Calculated properties

Within r2SCAN+rVV10, BrCrTe (Pmmn) (remark: the magnetic order is undecided) is found to have a net moment of 1.02 μB per atom.

Ti6VZn5 (Cmmm) was studied in r2SCAN, where its theoretical band gap equals 0.00 eV.

Within r2SCAN, BaGe3Zn (I4mm) is found to have a shear modulus of 28.2 GPa, a Young's modulus of 72.7 GPa, a Poisson ratio of 0.29, a density of 6.19 g/cm³, a hydrostatic bulk modulus of 57.7 GPa and a universal anisotropy index of 1.3.

Within r2SCAN+rVV10, a-Sb–Te–S (24 at.% Sb, 26 at.% Te and 50 at.% S) (remark: a learned potential made the glass) is found to have a mean Born charge (S) of -2.06 e, a mean Born charge (Sb) of 3.38 e and a mean Born charge (Te) of 0.81 e.

Within r2SCAN+rVV10, FrCm2Cl8 (Cmmm) is found to have a states at the Fermi level per eV per atom of its element (Cm 6d) of 0.002, a states at the Fermi level per eV per atom of its element (Cm 5f) of 0.004 and a states at the Fermi level per eV per atom of its element (Cl 3p) of 0.055.

SnTe (R-3m) (+1.5% biaxial strain in the (0001) plane) was studied in r2SCAN+rVV10, where its lowest optical phonon at the zone centre (negative if imaginary) equals 50.63 cm⁻¹.

CaLa2Ru (R3m) was studied in r2SCAN, where its cohesive energy equals 4.22 eV/atom and its density equals 4.84 g/cm³.

Within MACE-MPA-0 (machine-learned potential), Ca2Cl3O2 (C2/m) (remark: doubtful: it relaxed to a cell whose proportions differ from the given one's by over 8%) is found to have a lowest optical phonon at the zone centre (negative if imaginary) of 77.76 cm⁻¹.

Within r2SCAN, AuY2Zn (P4/mmm) is found to have a mean Bader basin volume (Y) of 16.5 Å³, a mean Bader basin volume (Au) of 31.2 Å³ and a mean Bader basin volume (Zn) of 26.8 Å³.

Within r2SCAN, MgO (Ibam) (absolute temperature 600 K) is found to have a cubic forces at classical thermal displacements percent of harmonic of 21, a four phonon percent of heat carrying phonons scattering of 10 and a tunnelling percent of conductivity of 10.

Within r2SCAN+rVV10, 2H-Br2La (absolute temperature 300 K) is found to have a lattice thermal conductivity of 4.7 W/(m K), an isotopically pure lattice thermal conductivity of 4.7 W/(m K), a lattice thermal conductivity in 100 nm grains of 3.1 W/(m K), a lattice thermal diffusivity of 3.9 mm²/s, an isochoric heat capacity of 1.21 MJ/(m³ K) and a heat capacity weighted anharmonic linewidth percent of frequency of 0.90.

Ba2GeO2S2 (P21/m) was studied in r2SCAN, where its elastic constant (C44) equals 17.2 GPa, its elastic constant (C55) equals 25.0 GPa, its elastic constant (C66) equals 20.7 GPa, its elastic constant (C15) equals -5.5 GPa, its elastic constant (C25) equals 2.9 GPa and its elastic constant (C35) equals 7.1 GPa.